Calculated properties

When Hg3Te2I2 [C2] is calculated with DD-r²SCANH with spin-orbit coupling, the calculated Eg is 1.71 eV. In experiments on Hg3Te2I2 (monoclinic, C2/c), the band gap is 2.1 eV.
When CaSn₂O₃ [Pnma, orthorhombic] (absolute temperature 600 K) is calculated with r²SCAN+rVV10, the lattice contribution to the thermal conductivity parallel to a is 4.8 W/m-K, the κ_lat (b axis) is 1.2 W/m-K and the c-axis lattice thermal conductivity is 2.6 W/m-K.
When alpha-niobium(IV) oxide is calculated with r²SCAN+D4, the compression modulus is 240 GPa. In the lab, it shows a bulk modulus of 234.55 GPa (tetragonal, 298 K, isothermal, Hill average from single-crystal constants, ultrasonic pulse).
When Sn₃SiGe₄ [Pmm2, orthorhombic] (at a pressure of 1.5 GPa) is calculated with DFT-PBEsol (remark: without LO-TO splitting), the highest phonon wavenumber at q = 0 (without LO–TO splitting) is 352 cm⁻¹.
We ran DFT-r2SCAN on Sr₃Sn₂N₂ [I4/mmm, tetragonal] and found that its real part of the dielectric constant at a wavelength of 633 nm is 4.4 and its ε″(633 nm) is 3.4.
When magnesium indium selenide (MgIn₂Se₄) [I4̄2m, tetragonal] is calculated with DFT (LDA), the lowest q = 0 optical phonon frequency ν_opt (minus sign if imaginary) is 64.52 cm⁻¹.
We ran DFT-r2SCAN on LaAl2Ge2 [P-3m1] and found that its rms electron speed at EF is 0.69 ×10⁶ m/s, its logarithmic average phonon frequency ω_log is 15 meV, its λ-weighted rms phonon frequency √⟨ω²⟩ is 20 meV, its product λ⟨ω²⟩ of electron-phonon coupling strength and mean-square phonon energy is 150 meV², its phonon energy at which the cumulative electron-phonon coupling λ(ω) reaches half its total is 14 meV and its high-energy cut-off of the phonon spectrum is 38 meV.
We ran r²SCAN and r²SCAN+rVV10 on WMoS4 [P-6m2] (remark: signs depend on the cell's orientation) and found that its electronic contribution to the Pockels coefficient r22 is 0.21 pm/V.